First-principles data

tetragonal Ca3LaTe4 in I4/mmm by r²SCAN+rVV10 => unscreened plasma energy of free electrons 2.97 eV, least unscreened plasma energy over polarisations 2.73 eV, lowest plasmon 1.12 eV, width of clear window above plasmon 0.11 eV, sunlight absorbed by an opaque piece 74 %, daylight through a 10 nm film 88 %
Ba3W2O9 in R-3c, O vacancy, site 18e at 0.85 0 0.25 by HSE06 (remark: further charges may be stable) => transition level above valence band (+2/0) 2.91 eV, transition level below conduction band (+2/0) 2.10 eV
melt-quenched amorphous boron calcium oxide (Ca/(B+Ca) = 0.37) by r²SCAN+rVV10 (remark: a learned potential made the glass) => harmonic heat capacity (100 K) 0.332 J/(g K), harmonic heat capacity (150 K) 0.493 J/(g K), harmonic heat capacity (200 K) 0.620 J/(g K), harmonic heat capacity (250 K) 0.725 J/(g K), harmonic heat capacity (300 K) 0.812 J/(g K), harmonic heat capacity (400 K) 0.948 J/(g K)
tetragonal Y4BiS3 in I4/mmm by PET-OMat-S (machine-learned potential) => bulk modulus 77 GPa
orthorhombic ThFe2Al10 in Cmcm by r2SCAN => field gradient Vzz (Th) 3.06 ×10²¹ V/m², field gradient's asymmetry (Th) 0.45, quadrupole coupling size (Th) 230 MHz, highest NQR line (Th) 66.5 MHz, field gradient Vzz (Fe) -0.78 ×10²¹ V/m², field gradient's asymmetry (Fe) 0.70
orthorhombic Zr3TiO8 in Fmm2 by r2SCAN => formation energy -3.62 eV/atom
vacancy-ordered double perovskite Cs2TeI6 by HSE06+SOC => undoped Seebeck coefficient with scattering by density of states (900 K) -885 μV/K
tetragonal CoZnGe in P42/mmc by r2SCAN => electrons per atom (filled shells, Co 3d) 8.1, band centre from the Fermi level (filled shells, Co 3d) -2.05 eV, electrons per atom (filled shells, Zn 3d) 9.9, band centre from the Fermi level (filled shells, Zn 3d) -7.77 eV, electrons per atom (filled shells, Ge 4s) 1.6, band centre from the Fermi level (filled shells, Ge 4s) -9.51 eV
Mg4AgIn7 in C2/m by r2SCAN => mean Bader charge (Mg) 1.42 e, mean Bader charge (Ag) -0.64 e, mean Bader charge (In) -0.72 e
(001) orthorhombic In2GeS4 surface in Pnma, terminated by S over S by r2SCAN => surface energy 0.33 J/m2
(11-1) monoclinic Cs6SBr surface in C2/m by r²SCAN+rVV10 => surface energy 0.11 J/m2
monoclinic KSbO2 in C2/c by HSE06 => calculated least direct gap 2.81 eV
trigonal LuScH2Br4 in P-3m1, 2 + 2 superlattice by TASK => calculated band gap 3.35 eV
rock-salt MgO, Mg monovacancy neighboring Na on the Mg site by PBE0 => transition level above valence band (+1/0) 0.68 eV, transition level above valence band (0/-1) 1.03 eV, transition level above valence band (-1/-2) 1.73 eV, transition level above valence band (-2/-3) 2.14 eV
monoclinic Ca2VO4F in P21/c by r2SCAN => density 3.15 g/cm³, cohesive energy 5.96 eV/atom
La4CuAu2As8 in P1, neutral La vacancy by r2SCAN => change of the net moment by a vacancy 0.00 μB
trigonal TiTa2SiC4 in P3m1 by HSE06 => bulk modulus 209 GPa
Ti2NbSi2 in P4/mbm by r²SCAN+SOC => formation energy -0.80 eV/atom
Lu2Cu2O5 in Pna21 by r2SCAN (remark: without LO-TO splitting) => highest zone-center phonon frequency 638 cm-1
CaCu2S2 in I41/amd by r2SCAN => volume 19.7 Å³/atom
MgCd4S5 in R3m by PET-MAD-S 1.6 (machine-learned potential) => shear modulus (Hill average) 15.69 GPa, Young's modulus (Hill average) 43.29 GPa, elastic constant C11 85.87 GPa, elastic constant C12 48.96 GPa, elastic constant C13 43.48 GPa, elastic constant C33 94.13 GPa
Ir(111) on GeO2(110) (rutile structure) by r²SCAN+rVV10 (remark: this method failed a lab check: a work of adhesion's change between two substrates) => work of separation 1.25 J/m², work of adhesion (at most twice the metal's surface energy) 1.25 J/m², contact angle 125 degrees
orthorhombic CuInSTe in I212121 by LDA => formation energy -0.35 eV/atom
(0001) α-quartz SiO2 surface in P3221, terminated by O over Si by r2SCAN => outer atoms move out from slab middle (O) -0.15 Å